Simulation summary

r2SCAN meta-GGA gives triclinic PtLi5O4 in P-1 a volume of the unit cell (10 atoms) of 94.40 Å³ and a volume per atom of 9.440 Å³.
r2SCAN meta-GGA predicts that cubic OsSc in Pm-3m has a volume of the unit cell (2 atoms) of 32.92 Å³ and a volume per atom of 16.46 Å³.